{"formula": "Fe₅MnTa₆", "sg": "No. 71", "xc": "r2SCAN meta-GGA", "calculated electronic band gap [eV]": 0.00}
{"formula": "BiCsTe₃Zn", "sg": "No. 63", "xc": "r2SCAN+rVV10", "electron density-of-states effective mass [m0]": 0.92, "effective density of states at the conduction band edge at 300 K [cm⁻³]": 2.2e+19, "energy separation to the next conduction band [eV]": 1.10, "effective mass of a hole (m*h) [m0]": 0.52, "density of states effective mass of holes [m0]": 0.80, "Nv at 300 K [cm⁻³]": 1.8e+19}
{"formula": "Ba₅FO₁₂V₃", "sg": "No. 176", "case": "F monovacancy (v_F)", "xc": "r2SCAN with HSE06 band edges", "emission bandwidth at 300 K for hole capture by a center of charge 0 [eV]": 0.49}
{"formula": "NaRbS(001) slab", "sg": "No. 129", "case": "Rb-terminated, with S beneath, from the bulk band edges", "xc": "HSE06 hybrid DFT", "surface electron affinity (EA) [eV]": -0.06}
{"formula": "LuRbSe₂", "sg": "No. 194", "xc": "r2SCAN+rVV10", "Vzz at the Rb nucleus [×10²¹ V/m²]": -6.68, "asymmetry parameter of the electric field gradient at Rb": 0.00, "magnitude of CQ(Rb) [MHz]": 21.6, "highest-frequency Rb NQR line [MHz]": 10.8, "Vzz at the Lu nucleus [×10²¹ V/m²]": 2.35, "asymmetry parameter of the electric field gradient at Lu": 0.00}
{"formula": "L21 InPd₂Ti", "xc": "PBEsol+DMFT", "maximum long-time d-shell magnetic moment in the paramagnetic phase [Bohr magnetons]": 0.293, "highest instantaneous on-site magnetic moment of the d electrons [Bohr magnetons]": 1.619, "quasiparticle mass enhancement": 1.225}
{"formula": "CuNi₄Zr", "sg": "No. 216", "case": "neutral Ni-on-Cu antisite (NiCu), 24-atom supercell, referenced to the pure elements", "xc": "r2SCAN meta-GGA", "formation energy E_f [eV]": 0.25}
{"formula": "HfSnTiW", "sg": "No. 99", "xc": "PET-OMat-S (machine-learned potential)", "frequency of the lowest Γ-point optical mode (negative values denote imaginary frequencies) [1/cm]": 111.3}
{"formula": "Al₂BaGe", "sg": "No. 11", "xc": "r2SCAN meta-GGA", "calculated electronic band gap [eV]": 0.00}
{"formula": "RhCo3Ni2", "sg": "Amm2", "case": "+2.4% biaxial strain in the (001) plane, other dimensions held", "xc": "MACE-MPA-0 (machine-learned potential)", "E_strain [meV atom⁻¹]": 18.55, "⟨σ∥⟩ (tension positive) [GPa]": 10.01}
{"formula": "Pb₄SSnTe₄", "sg": "No. 107", "xc": "r2SCAN meta-GGA", "volume per atom [Å³ per atom]": 33.3}
{"formula": "ordered HgSn₀.₅Si₀.₅P₂", "sg": "No. 82", "case": "n-type conduction", "xc": "HSE06+SOC", "thermopower at 600 K for a doping level of 1e+18 cm⁻³ [μV K⁻¹]": -283, "thermopower at 600 K for a doping level of 1e+19 cm⁻³ [μV K⁻¹]": -123, "thermopower at 600 K for a doping level of 1e+20 cm⁻³ [μV K⁻¹]": -89}
{"formula": "SrGeSe2", "sg": "Pmc21", "xc": "r2SCAN+rVV10", "specific heat capacity at constant volume cV (T = 298 K) [J g⁻¹ K⁻¹]": 0.302}
{"formula": "N₄Zr₃", "sg": "No. 62", "case": "N interstitial (Nᵢ)", "xc": "r2SCAN with HSE06 band edges", "remark": "further charges may be stable", "ε(+3/+2) − Ev [eV]": 0.49, "Ec − ε(+3/+2) [eV]": 1.49, "ε(+2/+1) − Ev [eV]": 0.51, "Ec − ε(+2/+1) [eV]": 1.47, "ε(+1/-1) − Ev [eV]": 1.06, "Ec − ε(+1/-1) [eV]": 0.93}
{"formula": "Gd2Sn", "sg": "P63/mmc", "case": "(10-12) surface", "xc": "r2SCAN meta-GGA", "WF [eV]": 3.47}
{"formula": "BaMn₂O₄", "sg": "No. 60", "xc": "r2SCAN meta-GGA", "volume per atom [Å³ per atom]": 14.1}
{"formula": "tetragonal O₄V₂Zn", "case": "substitutional Pb impurity at the vanadium site (Pb_V), 1/8 substitution", "xc": "DFT (PBEsol)", "density of electronic states g(E) within roughly 0.4 eV on either side of the Fermi level [states/eV per atom]": 0.432, "near-EF spin polarization [%]": 40.53, "maximum atom-resolved spin moment [Bohr magnetons]": 1.406}
{"formula": "Am₄Br₆O", "sg": "No. 186", "case": "evaluated at temperature T = 300 K", "xc": "r2SCAN+rVV10", "ω at 50% κph accumulation (100 nm grains) [1/cm]": 21, "ω at 90% κph accumulation (100 nm grains) [1/cm]": 72}
{"formula": "Nb₃Al₂C(110) on a HgF₂(110) substrate", "xc": "r2SCAN+rVV10", "remark": "this method failed a lab check: work of separation", "work per unit area to separate the interface into two free surfaces [J m⁻²]": 4.36}
{"formula": "Na2Pb(BO3)2", "sg": "R-3", "xc": "a photodiode's simulation (drift-diffusion, with HSE06's gap and AMSET on r2SCAN's bands)", "photodiode f_3dB [GHz]": 3.741, "efficiency-bandwidth product [GHz]": 3.74, "J_sat [A/cm²]": 323.3, "quantum efficiency η at λ = 213 nm [%]": 100}
{"formula": "CaPd₂Sn₃", "sg": "No. 12", "case": "119Sn Mössbauer spectrum", "xc": "r2SCAN meta-GGA", "mean IS (vs. CaSnO₃ or SnO₂) [mm/s]": 2.00}
{"formula": "MgP₃Rh₄Y₂", "sg": "No. 115", "xc": "r2SCAN meta-GGA", "partial DOS of Y 4d states at EF per eV and Y atom": 0.50, "partial DOS of Rh 4d states at EF per eV and Rh atom": 0.31, "partial DOS of P 3p states at EF per eV and P atom": 0.25}
{"formula": "P₈Ra(101) slab", "sg": "No. 2", "xc": "r2SCAN meta-GGA", "γ_surf [J m⁻²]": 0.52}
{"formula": "cassiterite (O₂Sn)", "case": "H–Ga complex (Hᵢ–Ga_Sn)", "xc": "PBE0", "ε(+1/0) − Ev [eV]": 0.66}
{"formula": "Sc2MnZn", "sg": "P4/mmm", "xc": "r2SCAN meta-GGA", "remark": "metallic, and in good metals electrons carry most of the heat", "K/μ": 1.84, "longitudinal sound velocity [km/s]": 5.16, "transverse elastic wave velocity vt [km/s]": 2.90, "Debye-averaged speed of sound [km/s]": 3.22, "θD [K]": 360, "κ_min [W/mK]": 0.86}
{"formula": "F₃Sc", "sg": "No. 221", "xc": "r2SCAN meta-GGA", "wavenumber of the most intense infrared band [1/cm]": 467, "band strength A of the most intense IR absorption [km/mol]": 1633, "total intensity of the IR-active modes [km/mol]": 2148, "highest polar LO phonon frequency [1/cm]": 672}
{"formula": "CaPb3I2Br6", "sg": "C2/m", "xc": "r2SCAN+rVV10", "Vzz at the Ca nucleus [×10²¹ V/m²]": -0.88, "asymmetry parameter of the electric field gradient at Ca": 0.56, "magnitude of CQ(Ca) [MHz]": 0.868, "highest-frequency Ca NQR line [MHz]": 0.180, "Vzz at the I nucleus [×10²¹ V/m²]": 25.0, "asymmetry parameter of the electric field gradient at I": 0.87}
{"formula": "AgAl₂Br₈Cu", "sg": "No. 5", "xc": "mBEEF", "calculated electronic band gap [eV]": 2.82}
{"formula": "PdSrZn₆", "sg": "No. 123", "xc": "r2SCAN meta-GGA", "⟨V_Bader⟩(Sr) [Å^3]": 19.3, "⟨V_Bader⟩(Pd) [Å^3]": 20.6, "⟨V_Bader⟩(Zn) [Å^3]": 18.5}
{"formula": "Au₂NiSr₆", "sg": "No. 148", "xc": "r2SCAN meta-GGA", "Vzz at the Sr nucleus [×10²¹ V/m²]": -3.50, "asymmetry parameter of the electric field gradient at Sr": 0.79, "magnitude of CQ(Sr) [MHz]": 25.8, "highest-frequency Sr NQR line [MHz]": 4.07, "Vzz at the Ni nucleus [×10²¹ V/m²]": -0.71, "asymmetry parameter of the electric field gradient at Ni": 0.00}
{"formula": "AlO₄Ta", "sg": "No. 109", "xc": "r2SCAN meta-GGA", "splitting of the top two valence bands [eV]": 0.66}
{"formula": "N₈YZr₆", "sg": "No. 225", "xc": "r2SCAN meta-GGA", "formation enthalpy [eV/atom]": -1.78}